Computed values

SiLaAlON glass (20.9 at.% Si, 14.1 at.% La, 5.2 at.% Al, 37.7 at.% O and 22.1 at.% N) | r2SCAN+rVV10 (remark: a learned potential made the glass; this method failed its lab check; its conductivities tend to be low) | harmonic (Allen-Feldman) thermal conductivity at 600 K 0.853 W/mK
InNiPtHf (No. 216), (110) face, thickness t = 11.3 Å | HISS+SOC (remark: doubtful: it includes the strain energy of another functional's geometry) | surface energy 1.62 J m-2
C<sub>12</sub>H<sub>10</sub>CuN<sub>6</sub>O<sub>3</sub> (No. 2) | r2SCAN+rVV10 | E(VB) − E(VB−1) in the spin channel of the valence-band maximum 0.31 eV
Gd2Hf2O7 (Fd-3m) | r²SCAN | mass density 8.90 g/cm^3 | decomposition energy (negative if stable) -1 meV per atom | crystal binding energy relative to isolated atoms 7.49 eV atom⁻¹
SnHgYb (No. 186), Hg and Sn on each other's sites, charge: 0 | r²SCAN | swap energy ΔE<sub>swap</sub> for two nearby atoms 0.56 eV
AlPdCu<sub>2</sub>Se<sub>4</sub> (No. 121) | r²SCAN | magnitude of C<sub>Q</sub>(Al) 1.91 MHz | highest Al NQR frequency 0.572 MHz | V<sub>zz</sub>(Se) 6.74 ×10²¹ V/m² | η<sub>Q</sub>(Se) 0.98
Na<sub>2</sub>CsCl<sub>3</sub> (No. 164) | r²SCAN (remark: without LO-TO splitting) | highest phonon wavenumber at q = 0 (without LO–TO splitting) 222 cm^-1
CoVAs (No. 62) | r²SCAN | u<sub>rms</sub>(V) along a at 298 K 0.067 angstrom | u<sub>rms</sub>(V) along b at 298 K 0.066 angstrom | 298 K rms displacement ⟨u_c²⟩^(1/2) of vanadium atoms 0.064 angstrom | u<sub>rms</sub>(Co) along a at 298 K 0.062 angstrom | u<sub>rms</sub>(Co) along b at 298 K 0.062 angstrom | 298 K rms displacement ⟨u_c²⟩^(1/2) of cobalt atoms 0.060 angstrom
Pd<sub>2</sub>Cr<sub>2</sub>C (No. 166), (10-11) face, thickness t = 7.2 Å | r²SCAN (remark: doubtful) | work function φ 4.38 eV
YNa<sub>2</sub>KBrCl<sub>5</sub> (No. 1) | r²SCAN | calculated band-gap energy 5.54 eV
WNb<sub>2</sub>Te<sub>6</sub> (No. 12) | rev-vdW-DF2 | formation energy from the elements -0.29 eV atom⁻¹
AgLi<sub>2</sub>Y<sub>2</sub>La (No. 107) | PBEsol | cell volume per atom 24.9 Å³ per atom
TiVO4 (I41md), +1% uniaxial strain along [100] | r²SCAN | cell volume per atom 10.2 Å³ per atom
ordered W<sub>0.5</sub>Mo<sub>0.5</sub>Te<sub>1.5</sub>Se<sub>0.5</sub> (No. 156) | r2SCAN+rVV10 | effective mass of conduction electrons within the a–b plane 0.31 mₑ
MoHf<sub>2</sub> (No. 139) | r²SCAN | cell volume per atom 19.9 Å³ per atom
Cs2Co3S4 (Ibam) | r²SCAN | Curie–Weiss temperature -691 K